Simulation summary

Hf2N2S (P-3m1), substitutional Er impurity at the Hf site; r2SCAN with HSE06 band edges (remark: 4f levels left out); (0/−1) level relative to the valence band maximum 0.01 eV; (0/−1) level's depth below the conduction band minimum 1.75 eV
Ag2Al2TeS3 (C2), Mg on Al's site; hybrid DFT (HSE06) (remark: further charges may be stable); (0/−1) level relative to the valence band maximum 0.44 eV; (0/−1) level's depth below the conduction band minimum 2.15 eV